Simulation summary

Li2GeO3 (space group No. 36), substitutional Nd on the Li site (Nd_Li)
functional: r2SCAN with HSE06 band edges
remark: further charges may be stable; 4f levels left out
(2+/0) transition level above the valence band: 3.86 eV
(2+/0) transition level below the conduction band: 1.81 eV

CdInPSe (space group No. 160), substitutional Cr on the In site (Cr_In)
functional: HSE06
(1+/0) donor level above the valence band: 0.17 eV
(1+/0) donor level below the conduction band: 1.19 eV
(0/1-) acceptor level above the valence band: 1.04 eV
(0/1-) acceptor level below the conduction band: 0.32 eV

4H-SiC (space group No. 186), substitutional Ta on the C site (Ta_C), Wyck. 2a, frac. coords. 0 0 0.19
functional: r2SCAN with HSE06 band edges
(1+/0) donor level above the valence band: 2.36 eV
(1+/0) donor level below the conduction band: 0.78 eV

AlWO4 (space group No. 12), substitutional N on the O site (N_O), Wyck. 4i, x/a = 0.39, y/b = 0, z/c = 0.22
functional: HSE06
(1+/0) donor level above the valence band: 1.22 eV
(1+/0) donor level below the conduction band: 1.12 eV
(0/1-) acceptor level above the valence band: 1.37 eV
(0/1-) acceptor level below the conduction band: 0.97 eV

Sb2AsS2 (space group No. 12), substitutional Cl on the S site (Cl_S), Wyck. 4i, x/a = 0.2, y/b = 0, z/c = 0.74
functional: r2SCAN+rVV10 with HSE06 band edges
remark: further charges may be stable
(1+/0) donor level above the valence band: 0.64 eV
(1+/0) donor level below the conduction band: 0.00 eV

quartz (SiO2) (space group No. 154), As-As pair (As_Si–As_Si)
functional: PBE0
remark: the host may rearrange around As_Si–As_Si(0)
(2+/0) transition level above the valence band: 3.22 eV

CuBSe2 (space group No. 33), substitutional Mg on the Cu site (Mg_Cu)
functional: HSE06
(1+/1-) transition level above the valence band: 2.12 eV
(1+/1-) transition level below the conduction band: 0.49 eV

CuAlS2 (space group P-4m2), Si on Al's site
functional: DD-RSH-CAM
(1+/0) donor level above the valence band: 2.68 eV
(1+/0) donor level below the conduction band: 0.83 eV
(0/1-) acceptor level above the valence band: 2.76 eV
(0/1-) acceptor level below the conduction band: 0.74 eV

Zn3(AsO4)2 (space group No. 14), O vacancy (V_O), 4e site (0.28, 0.64, 0.47)
functional: HSE06
remark: further charges may be stable
(2+/0) transition level above the valence band: 2.29 eV
(2+/0) transition level below the conduction band: 2.09 eV

Si2N2O (space group Cmc21), O on N's site
functional: r2SCAN
(1+/1-) transition level above the valence band: 3.88 eV

CaC2O4 (space group No. 53), substitutional F on the O site (F_O), Wyck. 4h, x/a = 0, y/b = 0.47, z/c = 0.18
functional: r2SCAN with HSE06 band edges
(1+/0) donor level above the valence band: 2.67 eV
(1+/0) donor level below the conduction band: 2.26 eV

monoclinic Ga2O3, S-Si pair (S_O–Si_Ga)
functional: PBE0
(3+/1+) transition level above the valence band: 1.57 eV

ZnAlSbTe (space group No. 160), Sb on the Te site (Sb_Te)
functional: r2SCAN+rVV10 with HSE06 band edges
(0/1-) acceptor level above the valence band: 0.05 eV
(0/1-) acceptor level below the conduction band: 2.00 eV

MgS (space group No. 216), substitutional Li on the Mg site (Li_Mg)
functional: HSE06
(1+/1-) transition level above the valence band: 0.95 eV
(1+/1-) transition level below the conduction band: 3.57 eV

BiS2 (space group C2/m), F on S's site, site 4i at 0.16 0 0.84
functional: HSE06
(1+/1-) transition level above the valence band: 1.52 eV
(1+/1-) transition level below the conduction band: 0.17 eV

tetragonal perovskite BaTiO3, Ti vacancy (V_Ti)
functional: HSE06
remark: By its imaginary polar vibration the perfect crystal would distort at 0 K, and these numbers are for the undistorted form
(1+/4-) transition level above the valence band: 0.96 eV
(1+/4-) transition level below the conduction band: 2.39 eV